Simulation summary

We ran r2SCAN+rVV10 with HSE06 band edges on Pm-3m RbAu(110) on P63mc InN(11-20) and found that its valence offset (film less substrate) is 1.26 eV and its conduction offset (film less substrate) is 0.76 eV.
When the SbAsTe3 (201) surface (space group No. 12) (Te-terminated, with Te and As beneath, from the bulk band edges) is calculated with HSE06, the surface ionization energy is 4.87 eV.
We ran r2SCAN+rVV10 on Ba6PtAs2N (space group No. 14) and found that its net spin moment (with spin-orbit coupling) is 0.98 μB per formula unit.
When Ba3Si2P4 (space group No. 15) is calculated with r2SCAN + spin-orbit coupling (remark: The undoped crystal's own electrons and holes change the coefficient by 10 μV/K or more up to 10¹⁹ per cm³ at 900 K, and the second set's often at heavier doping and lower temperature too. Those values, of which some even have their sign reversed, hang on the gap, and on giving electrons and holes the same relaxation time. r2SCAN usually makes a gap too narrow. HSE06 gives these bands a gap of 1.24 eV), the undoped Seebeck coefficient with scattering by density of states (600 K) is -732 μV/K and the undoped Seebeck coefficient with scattering by density of states (900 K) is -500 μV/K.
We ran r²SCAN on Pt2ZnSi2 (space group No. 164) (at p = 8 GPa) and found that its lattice constant a is 4.059 Å, its lattice constant c is 5.233 Å, its density is 11.38 g/cm³, its mean distance to the nearest neighbour is 2.411 Å and its mean distance from the Si site to its 5 nearest neighbours is 2.494 Å.
We ran PBEsol on Pd3PtAl8 (space group Pm-3m) and found that its calculated band gap is 0.00 eV.
We ran r2SCAN+U on CuPtWO6 (space group No. 7) and found that its Neel temperature is 13 K, its mean field temperature is 20 K, its Curie Weiss temperature is -13 K, its magnon bandwidth is 11 meV, its fastest magnon speed is 6.0 km/s and its slowest magnon speed is 3.2 km/s.
When LaMn3Ge2 (space group No. 194) is calculated with r²SCAN, the plasma frequency is 2.84 eV, the rms Fermi velocity is 2.93 ×10⁵ m/s, the resistivity times mean free path is 22.7 ×10⁻¹⁶ Ω m², the lowest plasma frequency is 2.73 eV, the highest plasma frequency is 3.04 eV and the resistivity times mean free path along best axis is 22.0 ×10⁻¹⁶ Ω m².
We ran r²SCAN on HoNiAl4 (space group No. 63) and found that its mean interband ε2 from 800 to 2500 nm is 37.
When Ni3AuC (space group No. 221) is calculated with r²SCAN, the electrons per atom (filled shells, Ni 3d) is 8.7, the band centre from the Fermi level (filled shells, Ni 3d) is -1.84 eV, the electrons per atom (filled shells, Au 5d) is 9.7, the band centre from the Fermi level (filled shells, Au 5d) is -4.30 eV, the electrons per atom (filled shells, C 2p) is 3.5 and the band centre from the Fermi level (filled shells, C 2p) is -5.42 eV.
We ran r²SCAN on α-NaHg and found that its resistivity times mean free path along worst axis is 33.4 ×10⁻¹⁶ Ω m².
When K6Po2Se (space group No. 71) is calculated with r2SCAN+rVV10 shifted to the HSE06 gap, the calculated onset above band gap is 0.17 eV, the onset of direct absorption at 10 per μm is 3.28 eV, the direct absorption at 589 nm is 0.00 per μm and the efficiency of an ideal solar cell 0.5 μm thick by direct absorption is 11.7 %.
When HfTaC2 (space group No. 166) is calculated with r²SCAN, the formation energy is -0.93 eV/atom.
We ran OFR2 on Ge substituting for Ir (site 1 of 2) in TaIr (space group Pmma) (1 in 12) and found that its density of states within about 0.4 eV of the Fermi level is 0.718 states/eV per atom.
We ran r2SCAN+rVV10 on InSiAs (space group No. 44) and found that its electrons per atom (filled shells, In 5s) is 1.1, its band centre from the valence band top (filled shells, In 5s) is -6.05 eV, its electrons per atom (filled shells, In 5p) is 1.7, its electrons per atom (filled shells, Si 3p) is 2.7, its band centre from the valence band top (filled shells, Si 3p) is -3.63 eV and its electrons per atom (filled shells, As 4s) is 1.5.
When Li5SbS3I2 (space group Pnnm) is calculated with r²SCAN, the formation energy is -1.22 eV/atom.
When double perovskite La2CoIrO6 is calculated with r2SCAN+U, the mean phonon frequency (La) is 124 cm-1, the mean phonon frequency (Co) is 210 cm-1, the mean phonon frequency (Ir) is 185 cm-1 and the mean phonon frequency (O) is 383 cm-1.
We ran HSE06 on Rb3PmSm2S6 (space group C2/m) (remark: 4f levels left out) and found that its calculated band gap is 3.14 eV.
When CrPt3Cu2 (space group No. 65) is calculated with r²SCAN, the sizes of spin moments (with spin-orbit coupling, Cr) is 2.88 μB.
We ran HSE06 on delafossite silver aluminium oxide (space group No. 166) (uniaxial strain ε = -0.75% along [1-100]) and found that its calculated smallest direct gap is 4.166 eV.
When CoNiP (space group No. 216) is calculated with r2SCAN + spin-orbit coupling, the magnetic anisotropy constant is -0.48 MJ/m³ and the magnetic anisotropy energy is -0.10 meV per magnetic atom.
When a-As21Ge38Se41 is calculated with r2SCAN+rVV10 (remark: a learned potential made the glass; its conductivities tend to be high), the Cahill-Pohl minimum thermal conductivity at 300 K is 0.38 W/(m K), the Cahill-Pohl minimum thermal conductivity at high temperature is 0.39 W/(m K), the longitudinal speed of sound is 2.88 km/s and the transverse speed of sound is 1.64 km/s.
We ran r²SCAN on Ag2Au6Sn (space group No. 12) and found that its mean Bader basin volume (Ag) is 15.9 Å³, its mean Bader basin volume (Au) is 19.3 Å³ and its mean Bader basin volume (Sn) is 16.9 Å³.
When a random mixed crystal of AgGa0.233Rh0.767O2 (space group No. 166) is calculated with r²SCAN, the volume is 12.6 Å³/atom.
We ran r2SCAN+rVV10 on C6H11N3 (space group C2/c) and found that its electron mass (along c) is 2.7 m_e, its electron mass (along b) is 5.8 m_e and its electron mass (normal to the bc plane) is 20 m_e.
We ran HSE06 on C on As's site next to a vacancy of Al in zinc-blende AlAs (space group F-43m) (remark: C_As–v_Al can rearrange into a lower defect; another spin is within 0.1 eV) and found that its net spin moment (charge -1) is 3 μB and its net spin moment (charge -2) is 2 μB.
We ran r²SCAN on BeZrIrAl (space group No. 111) and found that its volume is 15.2 Å³/atom.
When MgGaF5 (space group No. 19) (calculated at 300 K) is calculated with r²SCAN, the lattice thermal conductivity is 4.0 W/(m K), the isotopically pure lattice thermal conductivity is 4.0 W/(m K), the lattice thermal conductivity in 100 nm grains is 3.1 W/(m K), the lattice thermal diffusivity is 1.3 mm²/s, the isochoric heat capacity is 3.00 MJ/(m³ K) and the heat capacity weighted anharmonic linewidth percent of frequency is 2.9.
We ran r2SCAN+rVV10 on Sr2HgO2I2 (space group C2/m) and found that its quadrupole coupling size (O) is 7.69 MHz, its highest NQR line (O) is 2.31 MHz, its field gradient Vzz (I) is 5.90 ×10²¹ V/m², its field gradient's asymmetry (I) is 0.18, its quadrupole coupling size (I) is 98.2 MHz and its highest NQR line (I) is 29.3 MHz.
When ordered AlSb0.25As0.75 (space group No. 215) is calculated with r2SCAN+rVV10, the electron density of states mass is 0.21 m_e, the effective density of conduction states at 300 K is 2.5e+18 per cm³, the distance to the next conduction band is 0.60 eV, the hole mass is 0.48 m_e, the hole density of states mass is 1.7 m_e and the effective density of valence states at 300 K is 5.6e+19 per cm³.
We ran PBEsol on AlGeS2 (space group R-3m) and found that its lowest optical phonon at the zone centre (negative if imaginary) is -28.55 cm⁻¹.
We ran r2SCAN with HSE06's shift on a-Ta0.71Si0.22Ti0.07O2.355 (remark: a learned potential made the glass) and found that its calculated Tauc gap is 4.755 eV and its refractive index at 633 nm is 1.976.